Compound & Symmetry & Case & Theory & Remark & Result & measured \\
\hline
A15 Nb3Si & Pm-3n & (111)-plane biaxial strain: -1.2% & PBEsol+DMFT & - & electronic heat capacity coefficient γ 13.060 mJ/(mol K²) & unstrained Nb3Si (A15, Pm-3n): Sommerfeld coefficient = 24 mJ/(mol K²) \\
Mo2O3 & R-3c & - & PBEsol+DMFT & - & electronic heat capacity coefficient γ 1.235 mJ/(mol K²) & - \\
CaZrN2 & R-3m & - & PET-OMAD-S (machine-learned potential) & - & entropy at 298.15 K 73.40 J/(mol K) & - \\
Mg4In7Al & P-3m1 & - & r²SCAN & - & energy above hull 65 meV/atom; cohesive energy 2.31 eV/atom; states at Fermi level 0.42 per eV per atom; unenhanced Sommerfeld coefficient 11.9 mJ/(mol K²); density 5.47 g/cm³ & - \\
Ni2CrSe3 & P21/m & - & r2SCAN+rVV10 & - & energy above hull 100 meV/atom; cohesive energy 4.04 eV/atom; states at Fermi level 0.35 per eV per atom; unenhanced Sommerfeld coefficient 4.98 mJ/(mol K²); density 6.07 g/cm³ & - \\
Ag2GeO3 & P212121 & - & r²SCAN & - & vibrational entropy (50 K) 25.2 J/(mol K); vibrational entropy (100 K) 63.6 J/(mol K); vibrational entropy (200 K) 123.6 J/(mol K); vibrational entropy (298 K) 168.6 J/(mol K); vibrational entropy (600 K) 261.0 J/(mol K); vibrational entropy (1000 K) 334.2 J/(mol K) & - \\
SrPdGaSn & R3m & - & r²SCAN & - & energy above hull 52 meV/atom; cohesive energy 3.67 eV/atom; states at Fermi level 0.42 per eV per atom; unenhanced Sommerfeld coefficient 3.96 mJ/(mol K²); density 6.39 g/cm³; formation energy with spin-orbit coupling -0.673 eV/atom & - \\
amorphous Al0.73Zr0.27Ox & - & - & r2SCAN+rVV10 & a learned potential made the glass & vibrational entropy at 300 K 1.76 k_B per atom; zero-point energy 84.4 meV/atom & - \\
CoRh2Se4 & C2/m & +3.6% shear strain between [001] and [010] & PBEsol+DMFT & - & electronic heat capacity coefficient γ 15.372 mJ/(mol K²) & - \\
Mg4Ni5Sb4 & R3m & - & r²SCAN & - & energy above hull 30 meV/atom; cohesive energy 3.47 eV/atom; states at Fermi level 0.45 per eV per atom; unenhanced Sommerfeld coefficient 13.8 mJ/(mol K²); density 6.57 g/cm³; formation energy with spin-orbit coupling -0.372 eV/atom & - \\
Ca2GaSn & Amm2 & - & r²SCAN & - & energy above hull 17 meV/atom; cohesive energy 3.25 eV/atom; states at Fermi level 0.27 per eV per atom; unenhanced Sommerfeld coefficient 2.56 mJ/(mol K²); density 3.93 g/cm³; formation energy with spin-orbit coupling -0.684 eV/atom & - \\
Y2NiCoO6 & P21/c & - & r2SCAN+U & - & isochoric heat capacity (50 K) 20 J/(mol K); isochoric heat capacity (100 K) 69 J/(mol K); isochoric heat capacity (200 K) 151 J/(mol K); isochoric heat capacity (298 K) 193 J/(mol K); isochoric heat capacity (600 K) 233 J/(mol K); isochoric heat capacity (1000 K) 243 J/(mol K) & - \\
Y2Cr2O7 & I41/a & - & r2SCAN+U & - & isochoric heat capacity (50 K) 30 J/(mol K); isochoric heat capacity (100 K) 79 J/(mol K); isochoric heat capacity (200 K) 164 J/(mol K); isochoric heat capacity (298 K) 210 J/(mol K); isochoric heat capacity (600 K) 255 J/(mol K); isochoric heat capacity (1000 K) 267 J/(mol K) & - \\
Ir7Al & Fm-3m & - & r2SCAN, quasi-harmonic to first order, at constant pressure, with the electrons' part, if any & - & heat capacity at constant pressure at 300 K by r2SCAN 196.8 J/(mol K) & - \\
Ba2La2Bi2P & I4/mmm & - & r2SCAN+rVV10 & - & energy above hull 121 meV/atom; cohesive energy 4.33 eV/atom; states at Fermi level 0.64 per eV per atom; unenhanced Sommerfeld coefficient 10.64 mJ/(mol K²); density 5.99 g/cm³; formation energy with spin-orbit coupling -1.236 eV/atom & - \\
Cs3NaU2Te6 & C2/m & - & r2SCAN+rVV10 & - & energy above hull 0.0 meV/atom; cohesive energy 3.76 eV/atom; states at Fermi level 0.19 per eV per atom; unenhanced Sommerfeld coefficient 5.4 mJ/(mol K²); density 5.73 g/cm³; formation energy with spin-orbit coupling -1.222 eV/atom & - \\